Computed values

1. tetragonal ThNCl (P4/nmm): hybrid DFT (HSE06) net magnetic moment 0.00 μB/formula unit
2. triclinic Mo$_{15}$TaY$_{16}$O$_{48}$ (P-1): hybrid DFT (HSE06) (remark: the magnetic order is undecided) net magnetic moment 1.00 μB/formula unit
3. orthorhombic Co$_4$Zr$_3$Ta (Pmmm): SCAN (remark: another spin order may be lower) total magnetic moment per formula unit 4.92 Bohr magnetons
4. tetragonal Nb$_2$NiLaO$_7$Cl (P4/mmm): DFT-PBEsol (remark: another spin order may be lower) net magnetisation 0.56 μB per formula unit